Computed values

| Crystal | Space group | System | measured | Method | Calculated band gap [eV] |
|---|---|---|---|---|---|
| Ag2 Ca1 Ga1 Ge1 | #107 | on the lattice of SrAg2GaGe | - | MS0 | 0.00 |
| Co2 Mg1 S4 | #227 | - | - | DD-r2SCANH | 1.83 |
| O8 Pt1 Sn3 | #65 | - | - | DFT-HSE06 | 2.86 |
| Cd4ZnS5 | - | (010) film, about 10 Å thick ({110} on the underlying cubic axes), with Te for the outermost S | - | TASK | 2.06 |
| Br1 Cl2 Li2 Rb1 | #71 | -0.8% uniaxial strain along [010] | - | DFT-HSE06 | 6.11 |
| Ag2 Al1 Ga8 | #12 | - | - | DFT-r2SCAN | 0.00 |
| Pb2 S5 Zn3 | #160 | at 3 GPa | - | DFT-HSE06 | 1.15 |
| Hg1 O12 Tl4 U3 | #229 | - | - | DFT-r2SCAN | 1.84 |
| Y2In2SeS5 | Cm | - | - | HSE06+D3 | 1.57 |
| Al2 C1 Y6 | #225 | on the lattice of Y6Al2O | - | DFT-r2SCAN | 0.00 |
| Ac2 Li1 Mn1 O6 | #225 | - | - | DFT-HSE06 | 0.00 |
| Cd1 S2 Se2 Zn3 | #38 | - | - | DD-r2SCANH+SOC | 2.68 |
| low cristobalite (SiO2) | - | - | SiO2 (amorphous, fused silica): band gap 8.9 eV | GW (G0W0@r2SCAN) | 9.59 |
| Co1 Ni3 Rh2 Zn6 | #71 | - | - | DFT-r2SCAN | 0.00 |
| La1 O4 Y1 | #1 | - | - | PBEsol0 | 5.07 |
| Rh2 W1 Zn1 | #123 | - | - | DFT-r2SCAN | 0.00 |
| N9 Si3 Y5 | #64 | - | - | DFT-HSE06 | 3.02 |
| Ba2 S4 Ti1 | #14 | - | - | DFT-HSE06 | 3.21 |
| (Bi0.25Sb0.75)2MgO6 | #136 | random-alloy phase | - | DFT-HSE06 | 2.25 |
| Si3CCl8 | P-1 | - | - | DFT-HSE06 | 5.81 |
| La1 Li3 Te3 | #148 | - | - | DFT-HSE06 | 2.57 |
| Cd3 Hg2 O6 Zn1 | #12 | C2/m order with 33% unlike pairs | - | DFT-r2SCAN | 0.71 |
| Au1 I1 Rb2 | #123 | on the lattice of Rb2AuBr | - | DFT-HSE06 | 1.80 |
| MgCuP | P63mc | - | - | DFT-PBEsol | 0.36 |